Calculated properties

Compound & Space group & Functional & Result \\
\hline
Pd$_{2}$AgBi & Fm$\bar{3}$m & r2SCAN meta-GGA & closest Pd–Ag contact distance 2.87 Å; closest Pd–Bi contact distance 2.87 Å \\
LiTl$_{3}$Se$_{2}$ & C2/m & r2SCAN+rVV10 & closest Li–Se contact distance 2.58 Å; closest Tl–Se contact distance 2.98 Å \\
Ti4IrPd & P4/mmm & r2SCAN meta-GGA & closest Ti–Ir contact distance 2.69 Å; closest Ti–Pd contact distance 2.73 Å \\
RbKCuF4 & Cmcm & r2SCAN meta-GGA & closest Cu–F contact distance 1.91 Å; closest Rb–F contact distance 2.72 Å; closest K–F contact distance 2.74 Å \\
TbCr$_{4}$Al$_{8}$ & I4/mmm & r2SCAN meta-GGA & d$_{NN}$(Cr–Cr) 2.59 Å; closest Cr–Al contact distance 2.61 Å; d$_{NN}$(Al–Al) 2.73 Å; closest Tb–Al contact distance 3.15 Å \\
NaIn(AsO$_{4}$)F & C2/c & r2SCAN meta-GGA & closest As–O contact distance 1.69 Å; closest In–F contact distance 2.11 Å; closest Na–F contact distance 2.20 Å \\
Y$_{4}$Ir$_{2}$Ag & R$\bar{3}$m & r2SCAN meta-GGA & closest Y–Ir contact distance 2.89 Å; closest Y–Ag contact distance 3.03 Å \\
C$_{11}$H$_{11}$N$_{3}$ & C2 & r2SCAN+rVV10 & closest H–N contact distance 1.01 Å; closest C–H contact distance 1.08 Å; closest C–N contact distance 1.29 Å \\
SrMg4In15 & P4/mmm & r2SCAN meta-GGA & closest Mg–In contact distance 3.20 Å; d$_{NN}$(In–In) 3.23 Å; closest Sr–In contact distance 3.30 Å \\
C$_{14}$H$_{12}$N$_{2}$O$_{3}$ & P$\bar{1}$ & r2SCAN+rVV10 & closest H–N contact distance 1.03 Å; closest C–H contact distance 1.08 Å; closest C–O contact distance 1.22 Å; closest C–N contact distance 1.34 Å; d$_{NN}$(C–C) 1.38 Å \\
Hf3AgC & Cmcm & r2SCAN meta-GGA & closest Hf–C contact distance 2.26 Å; closest Hf–Ag contact distance 2.86 Å \\
WTeO$_{6}$ & P2$_{1}$/c & r2SCAN meta-GGA & closest W–O contact distance 1.89 Å; closest Te–O contact distance 1.90 Å \\
Mg2AuInS4 & I-42m & r2SCAN meta-GGA & closest Mg–S contact distance 2.45 Å; closest In–S contact distance 2.47 Å; closest Au–S contact distance 2.53 Å \\
YZrRuIr & F$\bar{4}$3m & r2SCAN meta-GGA & closest Y–Ru contact distance 2.89 Å; closest Zr–Ir contact distance 2.89 Å; closest Zr–Ru contact distance 2.89 Å \\
ScPd$_{4}$Sn & C2/m & r2SCAN meta-GGA & closest Pd–Sn contact distance 2.76 Å; closest Sc–Pd contact distance 2.76 Å \\
Na₂ZnU₂(C₂O₄)₆·4H₂O & No. 2 & r2SCAN+U & closest H–O contact distance 0.97 Å; closest C–O contact distance 1.23 Å; closest Zn–O contact distance 2.06 Å; closest Na–O contact distance 2.32 Å; closest U–O contact distance 2.38 Å \\
Tb6PuO12 & R-3 & r2SCAN meta-GGA & closest Pu–O contact distance 2.07 Å; closest Tb–O contact distance 2.23 Å \\
BaCaCoF$_{6}$ & P$\bar{3}$1c & r2SCAN+U & closest Co–F contact distance 2.05 Å; closest Ca–F contact distance 2.24 Å; closest Ba–F contact distance 2.61 Å \\
RbNiPaSe$_{3}$ & Cmcm & r2SCAN+rVV10 & closest Ni–Se contact distance 2.39 Å; closest Pa–Se contact distance 2.76 Å; closest Rb–Se contact distance 3.37 Å \\
Na$_{2}$Ca$_{3}$PaTe$_{6}$ & C2/m & r2SCAN+rVV10 & closest Pa–Te contact distance 3.09 Å; closest Ca–Te contact distance 3.14 Å; closest Na–Te contact distance 3.19 Å \\
indium sulphide (In$_{2}$S$_{3}$) & Pbam & r2SCAN+rVV10 & closest In–S contact distance 2.43 Å \\
SmCoGa$_{5}$ & P4/mmm & r2SCAN meta-GGA & closest Co–Ga contact distance 2.46 Å; closest Sm–Ga contact distance 2.98 Å \\
BaSr(SO$_{4}$)$_{2}$ & P$\bar{3}$m1 & r2SCAN meta-GGA & closest S–O contact distance 1.47 Å; closest Sr–O contact distance 2.47 Å; closest Ba–O contact distance 2.84 Å \\
CuFeAsO$_{6}$ & C2/c & r2SCAN+U & closest Fe–O contact distance 1.81 Å; closest As–O contact distance 1.82 Å; closest Cu–O contact distance 2.00 Å \\
C$_{16}$H$_{12}$Cl$_{4}$N$_{2}$O$_{2}$ & C2/c & r2SCAN+rVV10 & closest H–N contact distance 1.03 Å; closest C–H contact distance 1.08 Å; closest C–O contact distance 1.26 Å; d$_{NN}$(C–C) 1.37 Å; closest C–Cl contact distance 1.73 Å \\
protactinium(V) fluoride (PaF$_{5}$) & I4/m & r2SCAN+rVV10 & closest Pa–F contact distance 2.05 Å \\
Ba6Y2PtRu3O18 & P3m1 & r2SCAN meta-GGA & closest Ru–O contact distance 1.91 Å; closest Pt–O contact distance 1.98 Å; closest Y–O contact distance 2.17 Å; closest Ba–O contact distance 2.78 Å \\
CsK$_{2}$NpO$_{4}$ & C2/m & r2SCAN+U & closest Np–O contact distance 1.98 Å; closest K–O contact distance 2.64 Å; closest Cs–O contact distance 3.02 Å \\
SmMnSi & P4/nmm & r2SCAN meta-GGA & closest Mn–Si contact distance 2.57 Å; closest Sm–Si contact distance 3.05 Å \\
Sr2LaPtO6 & Fm-3m & r2SCAN meta-GGA & closest Pt–O contact distance 1.95 Å; closest La–O contact distance 2.29 Å; closest Sr–O contact distance 3.01 Å \\
Np$_{2}$OBr$_{8}$ & Immm & r2SCAN+rVV10 & closest Np–O contact distance 2.03 Å; closest Np–Br contact distance 2.63 Å \\
TaNb$_{6}$W & P4/mmm & r2SCAN meta-GGA & d$_{NN}$(Nb–Nb) 2.82 Å; closest Nb–W contact distance 2.82 Å; closest Ta–Nb contact distance 2.86 Å \\